First-principles data

Within r2SCAN with HSE06 band edges, a Sn_Si center in α-quartz SiO2 (at the allowed chemical potentials that minimize its formation energy) is found to have a formation energy with Fermi level in mid gap of 1.75 eV.